Computed values

At the DFT (r2SCAN) level, BaSr2F7 [C2/m] shows a saturation magnetisation μ_0M_s of 0.066 T.